Simulation summary

[LDA] In2ZnTe2 (P21/m): DOS within ~0.2 eV of E_F = 0.336 states/eV per atom
[r2SCAN+U] CaGe₂VO₆ (C2/c): electron effective mass = 0.48 m_0
[PBEsol] LiBaBi (P4/nmm): average volume per atom = 31.4 Å3/atom
[r2SCAN] AgSnSbS4 (Imma) (remark: has imaginary modes): wavenumber of the most imaginary phonon mode = -66 cm⁻¹
[r2SCAN] SrCu₆As₂ (P4/mmm): ΔE_f = -0.31 eV/atom
[HSE06] ordered Bi₂Se₀.₅S₂.₅(001) (C2/m), top layer half a layer of S, then S and Bi, from the bulk band edges: surface electron affinity χ = 5.20 eV
[r2SCAN] NiCuSn₂ (P2₁/m): reflectance at 450 nm = 61 %, reflectance at 550 nm = 63 %, reflectance at 633 nm = 64 %, reflectance at 650 nm = 65 %
[AMSET without the carriers' screening of phonons (r2SCAN's bands fitted to HSE06's, with spin-orbit coupling)] Cu₂ZnSiTe₃S (Cm): POP share of the total hole scattering rate at 600 K (pure crystal) = 93 %, p-type power factor anisotropy at 600 K (AMSET, best-axis peak over worst-axis value at the same doping) = 1.9, peak thermoelectric power factor (PF) for holes along the most favorable axis calculated with AMSET at 600 K = 31.4 μW/(cm K²), electrical conductivity σ computed with AMSET for 10¹⁹ cm⁻³ hole doping at 600 K = 80 S/cm, AMSET-calculated mobility at 600 K for a hole concentration of 10¹⁹ cm⁻³ = 50 cm2/V·s
[r2SCAN] CoPdSi (Pnma): maximum on-site magnetic moment = 0.76 Bohr magnetons, spontaneous magnetization = 0.22 T, abs((N_↑ − N_↓)/(N_↑ + N_↓)) at E_F = 46 %, energy of the lowest non-ferromagnetic order relative to the ferromagnetic state = 11 meV per magnetic atom
[r2SCAN] Fe2CoIr3 (Cmmm): magnetic moment per atom = 0.00 μB per atom
[r2SCAN] Li₂Cu₂ZrSe₄ (C2/m): Cu quadrupolar coupling magnitude = 5.61 MHz, highest nuclear quadrupole resonance frequency of copper = 2.82 MHz, electric field gradient V_zz at Zr = 3.14 ×10²¹ V/m², EFG asymmetry (Zr) = 0.81, Zr quadrupolar coupling magnitude = 13.4 MHz, highest nuclear quadrupole resonance frequency of zirconium = 3.65 MHz
[r2SCAN with HSE06 band edges] K2NiF4-type dicalcium silicate (I4/mmm), Vac_Si center: ZPL of the conduction-band-to-defect transition (initial charge state -3) = 3.55 eV, lattice reorganization energy λ (e⁻ capture, initial q = -3) = 0.97 eV, average phonon energy ⟨ħω⟩ for electron trapping at a defect of charge -3 = 53 meV, lower limit on the Huang–Rhys factor for electron capture by a center of charge -3 = 18.1, classical electron capture barrier for charge state -3 = 1.72 eV, photoluminescence peak energy for radiative recombination of a conduction-band electron with the defect in charge state -3 = 2.58 eV
[r2SCAN] zinc sulphide (ZnS) (P6₃mc), (10-10) face, top layer Zn₇S₇, then Zn₇S₇, from the bulk band edges: surface electron affinity χ = 3.87 eV [measured: ZnS (phase not stated): surface electron affinity = 3.82 eV (300 K)]
[r2SCAN] YHf₂P₃ (P-3m1): real permittivity ε′ at 633 nm = 1.1, absorptive part ε_2 of the complex permittivity for 633 nm light = 6.2
[r2SCAN] BeB2O4 (Pna21), (110) surface: γ_surf = 1.10 J/m^2
[r2SCAN] CaSn2O2(PO4)2 (Fddd): electric field gradient V_zz at Ca = 3.06 ×10²¹ V/m², EFG asymmetry (Ca) = 0.41, Ca quadrupolar coupling magnitude = 3.02 MHz, highest nuclear quadrupole resonance frequency of calcium = 0.637 MHz, electric field gradient V_zz at Sn = -33.5 ×10²¹ V/m², EFG asymmetry (Sn) = 0.19
[r2SCAN] K₂TaO₃F (I4mm): electron effective mass = 0.47 m_0
[r2SCAN] high-temperature lithium borohydride: mean atoms-in-molecules (AIM) charge on Li = 0.91 e, mean atoms-in-molecules (AIM) charge on B = 1.77 e, mean atoms-in-molecules (AIM) charge on H = -0.67 e
[r2SCAN] BaSr₂Au₄ (Immm): ΔE_f = -0.83 eV/atom
[r2SCAN] Ca₂BiAlO₆ (P2₁/c): average on-site IFC (Ca) = 132 N/m, average on-site IFC (Bi) = 508 N/m, average on-site IFC (Al) = 234 N/m, average on-site IFC (O) = 183 N/m
[r2SCAN+rVV10 with HSE06 band edges] Sc₂CF₂ (P-3m1), Fᵢ center, at the chemical potential limit most favorable to the defect (remark: further charges may be stable): defect formation energy of the +1 charge state for E_F at the valence band edge = 2.44 eV, defect formation energy of the -1 charge state for E_F at the valence band edge = 2.97 eV
[r2SCAN] PtCo3Al4 (P4/mmm): lowest zone-center optical phonon frequency (negative if imaginary) = 68.65 cm⁻¹
[r2SCAN with spin–orbit coupling] Sr₆Si₂NF (Fm-3m): spin-orbit splitting energy Δ_0 of the valence band = 0.025 eV, valence-band spin splitting Δ_v = 0.00 meV, spin-splitting parameter α of the valence band = 0.00 eV Å, spin-splitting energy ΔE (CB) = 0.00 meV, conduction band spin splitting parameter α_c = 0.00 eV Å
[PET-OMat-S (machine-learned potential)] LaYCo₂CSi₂ (Cm): lowest zone-center optical phonon frequency (negative if imaginary) = 117.8 cm⁻¹
[r2SCAN] Mg0.625Zn0.375SiP2 (I-42d), random alloy: ΔH_mix = 11.8 meV per atom, mixing enthalpy interaction parameter = 0.201 eV per shared site, density ρ = 2.67 g/cm³, unit-cell volume increase over the Vegard value = 0.1 %
[HSE06] Sr₃Ga₂NbO₉ (P-3m1): largest sphere-integrated O moment magnitude = 0.31 Bohr magnetons
[HSE06] Ta₁₀W(001) (C2/m), 18.5-Å-thick slab: WF = 3.86 eV
[r2SCAN+rVV10] C10H15Cl (P-1): Pugh's ductility index (B/G) = 2.28, P-wave velocity V_P = 3.56 km/s, transverse sound velocity = 1.88 km/s, v_m = 2.10 km/s, θ_D = 313 K, theoretical minimum κ_L = 1.0 W/m·K
[r2SCAN] ZrNb2Pd9 (I4/mmm): mean atoms-in-molecules (AIM) charge on Zr = 1.79 e, mean atoms-in-molecules (AIM) charge on Nb = 1.50 e, mean atoms-in-molecules (AIM) charge on Pd = -0.53 e
[PBEsol+DMFT at 600 K with a fixed double counting] CaMn₄Al₈ (I4/mmm), double counting: fixed, bands: pbesol, kelvin: 600: magnetic-ion share of the DMFT DOS at the gap edge where that share is smaller (0 if gapless or if a wide band sets the gap) = 0.00 %, mean persistent Mn moment (DMFT) = 1.44 Bohr magnetons
[r2SCAN+rVV10 and r2SCAN] In3PS3 (Pmn21): wavenumber of the most intense infrared band = 298 cm⁻¹, highest infrared intensity among the vibrational modes = 414 km/mol, sum of IR intensities = 2295 km/mol, maximum polar-mode LO frequency ω_LO = 381 cm⁻¹
[r2SCAN+rVV10] AgPbBr₄ (P2₁/c): reflectance at 450 nm = 10 %, reflectance at 550 nm = 9 %, reflectance at 633 nm = 11 %, reflectance at 650 nm = 12 %